AgP2 [P21/c]; r²SCAN + SOC (remark: The undoped crystal's own electrons and holes change the coefficient by 10 μV/K or more up to 10¹⁸ per cm³ at 900 K, and the second set's often at heavier doping and lower temperature too. Those values hang on the gap, and on giving electrons and holes the same relaxation time. r2SCAN usually makes a gap too narrow. HSE06 gives these bands a gap of 1.23 eV); 600 K thermoelectric power (TEP) without doping: 86 uV/K; 900 K thermoelectric power (TEP) without doping: 73 uV/K